Within r2SCAN+rVV10, F6 In1 La1 (#11) is found to have a volume of the conventional unit cell (Z = 2) of 231.4 Å³. Within PET-OMat-S (machine-learned potential), Al6 Nb3 Ni2 W1 (#160) is found to have a cell volume V (hexagonal axes) of 530.6 Å³, a number of atoms in the cell of 36 and a volume per atom of 14.74 Å³. Within r²SCAN, In1 Mo1 O1 (#147) is found to have a cell volume of 1200 Å³ and a number of formula units Z of 24. Within r²SCAN, S1 Sn4 Sr2 Te5 (#12) is found to have a unit cell volume of 789.2 Å³ and a number of formula units Z of 2. Al2 Ga1 N3 (#186) was studied in PET-MAD-S 1.6 (machine-learned potential), where its cell volume (Z = 2) equals 128.9 Å³ and its volume per atom equals 10.74 Å³. BaPbMg3F10 (C2/m) was studied in r²SCAN, where its volume of the unit cell equals 771.6 Å³ and its number of atoms in the cell equals 60. Within r2SCAN+SOC, Ag1 Au1 Cu1 (#107) is found to have a unit-cell volume (6 atoms) of 92.23 Å³ and a volume per atom of 15.37 Å³. Co3Pd (P-6m2) was studied in PET-OMat-S (machine-learned potential), where its volume of the unit cell (4 atoms) equals 48.58 Å³ and its volume per atom equals 12.15 Å³. Ca1 N2 Sn1 Zn1 (#11) was studied in r²SCAN, where its unit cell volume equals 147.0 Å³, its number of atoms in the cell equals 10 and its volume per atom equals 14.70 Å³. Within SevenNet-l3i5+D3(BJ) (machine-learned potential), N8 Nb1 O8 Sb1 Ta6 (#1) is found to have a unit-cell volume (24 atoms) of 327.9 Å³. Within r²SCAN, Zn3TaN4 (Pmn21) is found to have a volume of the unit cell of 197.9 Å³ and a number of atoms in the cell of 16. Within PBE0-1/3, Cl1 P1 Zn2 (#122) is found to have a cell volume V (Z = 4) of 357.6 Å³. Within r2SCAN+rVV10, ordered K$_{0.5}$Li$_{1.5}$Se (#12) is found to have a cell volume V of 525.1 Å³, a number of atoms in the cell of 24 and a volume per atom of 21.88 Å³. Ni1 Ta2 Te5 (#63) was studied in r2SCAN+rVV10, where its cell volume equals 860.2 Å³ and its number of formula units Z equals 4. B1 In1 N1 Sb1 (#8) was studied in PET-MAD-S 1.6 (machine-learned potential), where its unit cell volume equals 158.8 Å³ and its number of formula units Z equals 2. Th3Si3BH2 (P-62m) was studied in r²SCAN, where its unit-cell volume (Z = 1) equals 168.9 Å³ and its volume per atom equals 18.77 Å³. Ba6 In1 Ir2 (#71) was studied in r²SCAN, where its conventional cell volume equals 1408 Å³ and its number of atoms in the cell equals 36. V3PtN (Pm-3m) was studied in HSE12s, where its conventional cell volume (Z = 1) equals 57.98 Å³. Within SOGGA11, Al4 As1 In1 P4 (#44) is found to have a volume of the conventional unit cell of 438.0 Å³, a number of atoms in the cell of 20 and a volume per atom of 21.90 Å³. La1 Nd1 O7 Zr2 (#74) was studied in r²SCAN, where its volume of the conventional unit cell equals 623.0 Å³ and its number of atoms in the cell equals 44. Within GAM, Al7 Cu1 (#47) is found to have a unit cell volume (Z = 1) of 120.0 Å³. Mo1 Se2 (#12) was studied in vdW-DF2, where its cell volume (12 atoms) equals 285.8 Å³. Within r2SCAN+rVV10, Ta2WMoP4 (P-6m2) is found to have a unit cell volume of 119.8 Å³, a number of formula units Z of 1 and a volume per atom of 14.98 Å³. Within r²SCAN, Cu3 Ni2 Pt2 Ru1 (#107) (remark: doubtful) is found to have a volume of the conventional unit cell (Z = 2) of 203.0 Å³ and a volume per atom of 12.69 Å³. Ir1 Rh1 Ta1 Zn1 (#44) was studied in HSE06, where its cell volume V (8 atoms) equals 117.0 Å³. Co1 Nb5 W4 (#123) was studied in r2SCAN+rVV10 (remark: not the ground state; doubtful), where its volume of the unit cell (Z = 1) equals 162.1 Å³. Li2MgZrO4 (I-4m2) was studied in rigid-ion Morse (force field), where its unit cell volume (Z = 2) equals 158.5 Å³. Within r2SCAN+rVV10, BiAs2 (C2/m) is found to have a volume of the conventional unit cell of 329.9 Å³, a number of atoms in the cell of 12 and a volume per atom of 27.49 Å³. Within r2SCAN+rVV10, B1 F7 O1 S1 (#160) is found to have a conventional cell volume (hexagonal axes, Z = 3) of 371.4 Å³. Within r²SCAN, Ga1 Na1 P1 (#164) is found to have a cell volume (6 atoms) of 145.1 Å³. Within PBEsol, Be4 Bi1 P6 Sb1 Sn4 (#1) (remark: doubtful: it relaxed to a cell whose proportions differ from the given one's by over 8%) is found to have a cell volume (Z = 1) of 344.5 Å³. Cs2AcTe2 (R-3m) was studied in r2SCAN+rVV10, where its conventional cell volume (hexagonal axes, Z = 3) equals 847.2 Å³.